DFT results

Re2C [No. 194]
functional: MS2
cell volume (Z = 2): 68.22 Å³
volume per atom: 11.37 Å³

K3AgGe4 [No. 59]
functional: DFT-r2SCAN
cell volume: 489.6 Å³
number of formula units Z: 2

vanthoffite (Na6Mg(SO4)4)
functional: DFT-r2SCAN
cell volume (54 atoms): 665.8 Å³

cupric oxide [No. 131]
functional: PET-OMat-S (machine-learned potential)
cell volume: 44.28 Å³
number of formula units Z: 2

RbZnAuS2 [No. 66]
functional: DFT-r2SCAN
cell volume: 504.0 Å³
number of formula units Z: 4

B5P3AsSb [R3m]
functional: r2SCAN+rVV10
cell volume (hexagonal axes): 397.3 Å³
number of formula units Z: 3

BaScCuS3 [No. 63]
functional: DFT-PBEsol
cell volume (Z = 4): 491.6 Å³
volume per atom: 20.48 Å³

Mo2CuAl [No. 139]
functional: DFT-PBEsol
cell volume (8 atoms): 113.3 Å³

La6SbBi3As2 [No. 5]
functional: DFT-PBEsol
cell volume: 782.7 Å³
number of atoms in the cell: 24

Zr2PNI2 [No. 11]
functional: r2SCAN+D4
cell volume: 336.2 Å³
number of formula units Z: 2

CsAu(BrO3)4 [C2]
functional: DFT-r2SCAN
cell volume (Z = 2): 639.0 Å³
volume per atom: 17.75 Å³

sodium manganese trichloride [No. 148]
functional: DFT-PBE
cell volume (hexagonal axes): 720.3 Å³
number of atoms in the cell: 30

LiAgS [No. 129]
functional: PBE+SOC
cell volume: 97.77 Å³
number of formula units Z: 2

Bi2O3 [Fd-3m]
functional: r2SCAN+D3(BJ)
cell volume: 1399 Å³
number of atoms in the cell: 80
volume per atom: 17.49 Å³

Cr2In [No. 139]
functional: DFT (LDA)
cell volume (6 atoms): 82.53 Å³

In4As3Sb [No. 156]
functional: GFN1-xTB (tight binding)
cell volume: 237.3 Å³
number of formula units Z: 1
volume per atom: 29.66 Å³